DFT results

1. IrRuHfSi2 (I-4m2): LDA unit cell volume (Z = 2) 149.6 Å³, volume per atom 14.96 Å³
2. CuCr2Se4 (Fd-3m): r2SCAN unit cell volume 1116 Å³, number of formula units Z 8, volume per atom 19.93 Å³
3. W3NbS4Se4 (Imm2): GFN1-xTB (tight binding) unit cell volume 422.0 Å³, number of atoms in the cell 24
4. SnHfLaNaO6 (R3): SCAN+rVV10 unit cell volume (hexagonal axes, 30 atoms) 385.4 Å³, volume per atom 12.85 Å³
5. GaIn3N4 (P3m1): MACE-MPA-0 (machine-learned potential) unit cell volume 120.5 Å³, number of formula units Z 1
6. LaLu2Pt2 (P21/m): PBEsol unit cell volume (Z = 2) 245.6 Å³
7. Zn2PbBaO2S2 (P3m1): r²SCAN+rVV10 unit cell volume (Z = 1) 160.9 Å³, volume per atom 20.12 Å³
8. AlLiSiS4 (I-4): r²SCAN+rVV10 unit cell volume (Z = 2) 292.6 Å³, volume per atom 20.90 Å³
9. HfTe2O6 (Pa-3): r²SCAN+rVV10 unit cell volume (36 atoms) 668.5 Å³
10. Ga2NiLi (Fm-3m): r2SCAN unit cell volume (Z = 4) 199.0 Å³
11. IrNi6V (Amm2): r2SCAN unit cell volume (16 atoms) 180.6 Å³
12. InLiRbCsCl6 (R3m): r2SCAN unit cell volume (hexagonal axes) 1648 Å³, number of atoms in the cell 60, volume per atom 27.47 Å³
13. Al2TaTi5C4 (P-3m1): optPBE-vdW unit cell volume 156.4 Å³, number of formula units Z 1, volume per atom 13.03 Å³
14. BaPdLiZn (R3m): HSE06 unit cell volume (hexagonal axes, Z = 3) 300.9 Å³, volume per atom 25.08 Å³
15. CuAl2 (copper dialuminide) (P-3m1): LDA unit cell volume 41.70 Å³, number of formula units Z 1, volume per atom 13.90 Å³
16. Mn2MgAs2 (P42/nmc): r²SCAN+rVV10 unit cell volume 214.4 Å³, number of formula units Z 2, volume per atom 21.44 Å³
17. BeZnSe2 (Pmn21): HSEsol unit cell volume (24 atoms) 466.3 Å³
18. ZnFr4Sb2 (R-3m): HISS+SOC unit cell volume (hexagonal axes, 21 atoms) 1160 Å³
19. Mo4Ru (I4/m): r²SCAN+SOC unit cell volume (Z = 2) 152.8 Å³
20. AlAgCu4Co2 (Pmm2): MACE-MPA-0 (machine-learned potential) unit cell volume 100.9 Å³, number of atoms in the cell 8, volume per atom 12.61 Å³
21. cubic nickel diarsenide: LDA unit cell volume 181.3 Å³, number of atoms in the cell 12, volume per atom 15.11 Å³
22. Co2Si3Se3 (R-3): r²SCAN+rVV10 unit cell volume (hexagonal axes) 1586 Å³, number of formula units Z 12
23. L21 SnVNi2: AM05 unit cell volume 211.8 Å³, number of atoms in the cell 16, volume per atom 13.24 Å³
24. YTeH (P-6m2): MS-PBEl unit cell volume 58.95 Å³, number of atoms in the cell 3, volume per atom 19.65 Å³